With r2SCAN, we obtain for V5Cr4Mn (P4/mmm) a bulk modulus B_0 of 125 GPa.

Calculations on an Y self-interstitial (Y(i)) in orthorhombic YCuS2 (Pnma, #62) with HSE06 yield a (+2/+3) CTL above the VBM of 1.54 eV, a (+2/+3) CTL below the CBM of 1.13 eV, a (+1/+2) CTL above the VBM of 2.05 eV and a (+1/+2) CTL below the CBM of 0.62 eV.

With HSE06+BSE, we obtain for monoclinic SnTiO3 (P21/m, #11) a binding energy E_bind of the lowest momentum-direct exciton of 0.449 eV, a lowest optically allowed excitonic transition energy of 2.809 eV and a real part of the complex refractive index at 589 nm with excitonic effects of 2.561.

Calculations on an interstitial H atom (H(i)) in monoclinic rubidium tantalate (C2/m, #12) (at the chemical potential limit most favorable to the defect) with r²SCAN with HSE06 band edges yield a defect formation energy at the valence band maximum (q = +1) of -2.28 eV and a defect formation energy at the valence band maximum (q = -1) of 5.62 eV.

With r2SCAN, we obtain for orthorhombic BaPdZn2Ga (Imm2, #44) (pressurized to 2 GPa) a mean density of states in a window of roughly ±0.2 eV centred on E_F of 0.453 states/eV per atom.

Calculations on triclinic C5H9N9O2S (P-1, #2) with r²SCAN+rVV10 yield a H–O nearest-neighbor distance of 1.02 angstrom, a H–N nearest-neighbor distance of 1.03 angstrom, a C–H nearest-neighbor distance of 1.09 angstrom, a C–N nearest-neighbor distance of 1.29 angstrom, a N–N nearest-neighbor distance of 1.30 angstrom and an O–S nearest-neighbor distance of 1.54 angstrom.

With r2SCAN, we obtain for orthorhombic SrNdCuS3 (Pnma, #62) (remark: 4f levels left out) a dE_g/dP of -9.2 meV/GPa, a calculated bandgap volume deformation potential α_V of 0.50 eV, a calculated direct-gap volume deformation potential a_V of 0.50 eV and a bulk modulus B of 53.9 GPa.

Calculations on a rhombohedral GdCuO2(11-20) slab (R-3m, #166) (terminated by GdCuO2 over GdCuO2, from the bulk band edges) with r2SCAN yield a surface EA of 1.3 eV.

With r2SCAN, we obtain for orthorhombic ScHfGe2 (Amm2, #38) a small-sphere absorption in water over the 400–700 nm range of 13 μm²/μm³ and a small-sphere absorption in water over the 700–1350 nm range of 5.3 μm²/μm³.

Calculations on rhombohedral TiVMo2O6 (R3, #146) with r²SCAN+U yield a spontaneous magnetization of 0.31 T.

With r²SCAN+rVV10 with HSE06 band edges, we obtain for F-43m GaP(110) on P63/mmc BN(0001) a valence band offset (GaP relative to BN) of 1.14 eV and a conduction band offset (GaP relative to BN) of -2.17 eV.

Calculations on tetragonal Sc4TiRu5 (P4/mmm, #123) with r2SCAN yield an imaginary dielectric function ε_2 (interband only) at 3 eV of 19 and an imaginary dielectric function ε_2 (interband only) at 5 eV of 13.